Computed values

B4Co4Lu [P42/nmc] by r²SCAN → plasma frequency 2.10 eV, rms Fermi velocity 2.18 ×10⁵ m/s, resistivity times mean free path 28.0 ×10⁻¹⁶ Ω m², lowest plasma frequency 1.18 eV, highest plasma frequency 2.44 eV, resistivity times mean free path along best axis 21.7 ×10⁻¹⁶ Ω m²
F6GdRb3 [C2/m] by r²SCAN → energy above hull 30 meV/atom, cohesive energy 4.66 eV/atom, density 4.08 g/cm³
Ni2BiTe [P-6m2] by r²SCAN → volume 19 Å³ per atom
CuHfSc [P4/mmm] by HSE → lowest optical phonon at the zone centre (negative if imaginary) 44.45 cm⁻¹
C26H20N2 [C2] by r2SCAN+rVV10 → mean Bader charge (C) 0.06 e, mean Bader charge (H) 0.05 e, mean Bader charge (N) -1.29 e
CaSnO3 [I4/mcm] by r2SCAN shifted to the HSE06 gap → refractive index at long wavelengths 1.90, electronic permittivity 3.63, refractive index at 589 nm 1.94, birefringence at long wavelengths 0.018, birefringence at 589 nm 0.016, Abbe number 36
MoNb4Ta5 [P4/mmm] by r²SCAN → electrons per atom (filled shells, Ta 5d) 3.9, band centre from the Fermi level (filled shells, Ta 5d) -1.72 eV, electrons per atom (filled shells, Nb 4d) 4.3, band centre from the Fermi level (filled shells, Nb 4d) -1.71 eV, electrons per atom (filled shells, Mo 4d) 5.3, band centre from the Fermi level (filled shells, Mo 4d) -1.92 eV
Mg4Sn4Sr3 [Immm] by r²SCAN → electrons per atom (filled shells, Sn 5s) 1.7, band centre from the Fermi level (filled shells, Sn 5s) -7.60 eV, electrons per atom (filled shells, Sn 5p) 4.3, band centre from the Fermi level (filled shells, Sn 5p) -2.17 eV
(11-20) CGaZr2 surface [P63/mmc], 8.2 Å film by r²SCAN (remark: doubtful: it includes the strain energy of another functional's geometry) → surface energy 2.0 J/m²
AlBa4O8Sb [Cmmm] by r²SCAN → bulk modulus 104 GPa
Ti4W2Ge3C3 [C2/c] by r²SCAN → states at the Fermi level per eV per atom of its element (Ti 3d) 0.83, states at the Fermi level per eV per atom of its element (W 5d) 0.64, states at the Fermi level per eV per atom of its element (Ge 4s) 0.026, states at the Fermi level per eV per atom of its element (Ge 4p) 0.25, states at the Fermi level per eV per atom of its element (C 2p) 0.068
La3Mg2Pd2Si4 [Immm] by r²SCAN → shear modulus 44.1 GPa, Young's modulus 113 GPa, Poisson ratio 0.28, density 5.41 g/cm³, hydrostatic bulk modulus 84.0 GPa, universal anisotropy index 0.05